First-principles data

Compound, Symmetry, Functional, Result
tetragonal HfZr4C4P, "I4/mmm, No. 139", r²SCAN, average DOS within approximately ±0.2 eV of the Fermi level 0.181 states/eV per atom
orthorhombic Mo3Ag, "Immm, No. 71", SG4, average DOS within approximately ±0.2 eV of the Fermi level 0.785 states/eV per atom; Fermi-surface average of vF 4.019 10⁵ m/s